{"formula": "IrNi2Se4", "sg": "Imma", "xc": "r2SCAN", "magnon bandwidth W [meV]": 353}